Sr3GeO5 in #130 by r2SCAN -> shear modulus 43 GPa, Young's modulus of elasticity 101 GPa